Computed values

We ran HSE06 + spin-orbit coupling on conduction electrons in orthorhombic Cu2HgSnSe2S2 (space group Fmm2) and found that its thermoelectric power at room temperature and a carrier density of 1e+18 cm⁻³ is -198 μV K⁻¹, its thermoelectric power at room temperature and a carrier density of 1e+19 cm⁻³ is -68 μV K⁻¹ and its thermoelectric power at room temperature and a carrier density of 1e+20 cm⁻³ is -25 μV K⁻¹.

We ran r2SCAN meta-GGA on Y2IrCu3Ga4 (space group P-4m2) and found that its number of 4s electrons per gallium atom in filled states is 1.2, its barycentre of the filled part of the Ga 4s band referenced to the Fermi energy is -6.91 eV, its number of 4p electrons per gallium atom in filled states is 2.5 and its barycentre of the filled part of the Ga 4p band referenced to the Fermi energy is -3.10 eV.

When trigonal Hf2C (space group P-3m1) is calculated with r2SCAN meta-GGA, the N(EF) is 0.57 per eV per atom.

We ran r2SCAN + spin-orbit coupling on Hf(O2)(SO4) (space group Pnma) and found that its VB spin splitting is 0.00 meV, its spin-splitting coefficient αVB is 0.00 eV Å, its conduction-band spin splitting is 0.00 meV and its spin-splitting coefficient α for conduction electrons is 0.00 eV Å.

We ran r2SCAN meta-GGA on a dilute O solute on N's site in AlTi4N3 (space group P63/mmc) and found that its dissolution enthalpy under solute-saturated conditions is 0.05 eV and its change in volume on solute incorporation is 1.1 Å³ per solute atom.

We ran HSE06 hybrid DFT on monoclinic Ta5Ag (space group C2/m) and found that its volume is 18.0 Å^3/atom.

When the (100) surface of FeIn3Ti2O10 (space group P21) (ending in O over O and 2 O, from the bulk band edges) is calculated with HSE06 hybrid DFT, the valence band maximum below the vacuum level is 7.35 eV.

We ran SevenNet-l3i5 (machine-learned potential) on hexagonal Ti2N2Se (space group P63/mmc) (lattice parameters set to Hf2N2Se values) and found that its B0 is 80 GPa.

When YWC2 (space group Pnma) is calculated with r2SCAN + spin-orbit coupling (remark: The undoped crystal's own electrons and holes change the coefficient by 10 μV/K or more up to 10²¹ per cm³ at 300 K, up to 10²¹ at 600 K and up to 10²¹ at 900 K, and the second set's often at heavier doping and lower temperature too. Those values, of which some even have their sign reversed, hang on the overlap, and on giving electrons and holes the same relaxation time. r2SCAN can close a real gap. HSE06 gives these bands no gap), the undoped thermopower at room temperature with ∇T along c is -11 μV K⁻¹ and the undoped thermopower at 600 K with ∇T along c is -23 μV K⁻¹.

We ran r2SCAN+rVV10 on orthorhombic C6H7O2P (space group Pna21) and found that its H–O nearest-neighbor distance is 1.03 Å, its C–H nearest-neighbor distance is 1.08 Å, its C–C nearest-neighbor distance is 1.39 Å and its H–P nearest-neighbor distance is 1.40 Å.

We ran r2SCAN+rVV10 with HSE06 band edges on ZnSiN2 (010) [Pna21] on a Ca2Al2O5 (010) [Ima2] substrate and found that its VBM of the film relative to the substrate is 0.353 eV and its CBM of the film relative to the substrate is -0.0558 eV.

We ran r2SCAN meta-GGA on tetragonal Pd5ZnSe (space group P4/mmm) and found that its ΔHf is -0.34 eV per atom.

We ran r2SCAN+rVV10 on amorphous GeTeSeS (atomic ratio Ge:Te:Se:S = 40:21:18:21) (remark: a learned potential made the glass) and found that its harmonic vibrational heat capacity per unit mass at 500 K is 0.317 kJ/(kg K) and its harmonic vibrational heat capacity per unit mass at 600 K is 0.319 kJ/(kg K).

We ran DD-RSH-CAM on a selenium-on-zinc antisite in tetragonal ZnAl2Se4 (space group I-4) (remark: further charges may be stable) and found that its (2+/+) charge transition level above the VBM is 0.46 eV, its (2+/+) charge transition level below the CBM is 3.45 eV, its (+/0) charge transition level above the VBM is 1.01 eV, its (+/0) charge transition level below the CBM is 2.90 eV, its (0/2-) charge transition level above the VBM is 2.37 eV and its (0/2-) charge transition level below the CBM is 1.54 eV.

When orthorhombic Zr2N (space group Pnnm) is calculated with HISS, the density of states within about 0.4 eV of the Fermi energy is 0.337 states/eV per atom.

When conduction electrons in α-KB3H8 is calculated with r2SCAN + spin-orbit coupling, the maximum PF/τ at room temperature is 27 ×10¹⁰ W/(m K² s), the maximum PF/τ at 600 K is 46 ×10¹⁰ W/(m K² s) and the maximum PF/τ at 900 K is 55 ×10¹⁰ W/(m K² s).

We ran r2SCAN meta-GGA on monoclinic Mg2RhAu3 (space group Pm) and found that its average Mg Bader charge is 1.62 e, its average Rh Bader charge is -0.68 e and its average Au Bader charge is -0.85 e.

When hexagonal PbNi6Mn2Te3O18 (space group P63/m) is calculated with r2SCAN+U, the volume is 11.0 Å^3/atom.

We ran r2SCAN meta-GGA on hexagonal La3BeTiTe3S4 (space group P63) and found that its crystal density is 5.26 g/cm3, its E_hull (compound itself excluded from the hull) is 101 meV atom⁻¹ and its cohesion energy is 5.01 eV per atom.

When chlorine at the oxygen position in monoclinic BaBi2O4 (space group C2/m) (Wyckoff position 4i (0.34, 0, 0.58)) is calculated with HSE06 hybrid DFT (remark: further charges may be stable), the (+/0) charge transition level above the VBM is 3.69 eV and the (+/0) charge transition level below the CBM is 0.03 eV.

When amorphous In92W8 oxide is calculated with r2SCAN+rVV10 (remark: a learned potential made the glass), the harmonic vibrational heat capacity per unit mass at 500 K is 0.406 kJ/(kg K) and the harmonic vibrational heat capacity per unit mass at 600 K is 0.417 kJ/(kg K).

We ran PET-OMat-S (machine-learned potential) on La2PdPtGe2N2 (space group P-4m2) and found that its volume is 17.8 Å^3/atom.

We ran r2SCAN meta-GGA on rhombohedral ordered CdSe0.2S0.8 (space group R3m) and found that its ΔHf is -0.79 eV per atom.

We ran r2SCAN meta-GGA on BiPd2Se3 (space group P-3m1) and found that its N(EF) is 0.46 per eV per atom.

We ran r2SCAN+rVV10 on SrBiO3 (010) [P21/c] covered by TaN (10-10) [P-6m2] (remark: this method failed a lab check: work of separation) and found that its ideal work of separation is 2.10 J/m2.

When MnAu8Zn6 (space group R-3) is calculated with r2SCAN meta-GGA, the net magnetic moment μ is 0.00 μB per atom.

We ran revTPSS on Hf3Mn2Co (space group P4/mmm) and found that its volume is 15.2 Å^3/atom.

We ran r2SCAN+rVV10 on trigonal Sr3TeS2 (space group P-3m1) (T = 600 K) and found that its median phonon MFP for thermal transport is 13 nm, its median velocity of the phonons responsible for heat conduction is 2.1 km/s and its median phonon lifetime (heat-carrying modes) is 5.7 ps.

We ran r2SCAN meta-GGA on the (111) surface of half-Heusler HfPdSn (space group F-43m) (ending in Sn over Pd and, on the other side, ending in Hf over Pd) and found that its average surface energy is 1.78 J/m2, its surface LUMO depth below the bulk conduction band minimum is 0.16 eV and its directionally averaged mean tensile surface stress f is -0.1 N/m.

We ran DFT-LDA on trigonal ordered VTe0.5Se1.5 (space group P-3m1) and found that its density of states within about 0.4 eV of the Fermi energy is 0.756 states/eV per atom, its spin polarization ratio near the Fermi energy is 21.18 % and its maximum local spin moment is 1.170 μB.

When orthorhombic Ba2La2Mn4O11 (space group Cmmm) is calculated with r2SCAN+U, the me* along c is 0.24 m₀, the electron effective mass along the a axis is 2.3 m₀ and the electron effective mass along b is 42 m₀.

We ran r2SCAN meta-GGA on rhombohedral LiSr3RuO6 (space group R-3c) and found that its CBM effective mass is 6.30 m₀.